Calculated properties

Ca2PbSe3 in P-3m1
functional: WC
conventional cell volume (6 atoms): 159.2 Å³

Al5N2As3 in Imm2
functional: mBEEF
volume of the unit cell (Z = 2): 334.6 Å³

In2BAlSb2P2 in P1
functional: DFT-PBEsol
unit-cell volume (8 atoms): 188.4 Å³
volume per atom: 23.55 Å³

TiRh3 in Pm-3m
functional: AM05
cell volume: 54.58 Å³
number of formula units Z: 1

spinel cadmium chromium sulfide
functional: DFT-r2SCAN
unit cell volume: 1088 Å³
number of atoms in the cell: 56

Ti3C2Al MAX phase
functional: DFT (LDA)
unit cell volume: 145.0 Å³
number of atoms in the cell: 12

MgCdSe2 in I-42d
functional: PBEsol+D3
unit cell volume: 430.9 Å³
number of formula units Z: 4

LuCu in Cmcm
functional: DFT-r2SCAN
unit cell volume (Z = 4): 157.9 Å³

BiInSb2Te6 in Imm2
functional: DFT-r2SCAN
unit cell volume: 649.0 Å³
number of atoms in the cell: 20

HfSiO4 (hafnium orthosilicate) in I4_1/amd
functional: DFT-r2SCAN
unit cell volume: 258.7 Å³
number of atoms in the cell: 24

orthorhombic perovskite BTO
functional: SCAN
cell volume V: 130.7 Å³
number of atoms in the cell: 10

Zr8ZnC4 in I4/m
functional: DFT-r2SCAN
volume of the conventional unit cell (Z = 2): 446.9 Å³
volume per atom: 17.19 Å³

η2-AlCu
functional: DFT-r2SCAN
unit cell volume: 273.6 Å³
number of atoms in the cell: 20

SrSn2As2 in R-3m
functional: DFT-PBEsol
unit cell volume (hexagonal axes, Z = 3): 407.7 Å³

MnIn in P4/mmm
functional: DFT-HSE06
unit cell volume: 40.49 Å³
number of formula units Z: 1

Mg2YAg in Imm2
functional: DFT-HSE06
unit cell volume: 180.0 Å³
number of formula units Z: 2